Computed values

PBEsol gives InAu5Al [P4/mmm] a mean atomic volume of 18.0 Å^3/atom.
r²SCAN+U gives MgVO2 [R-3m] a mean atomic volume of 9.7 Å^3/atom.
HSE06 predicts that LaMnPO [P4/nmm] has a mean atomic volume of 18.6 Å^3/atom.
r²SCAN+rVV10 gives Ca6RhSb2 [P-62m] a mean atomic volume of 29.1 Å^3/atom.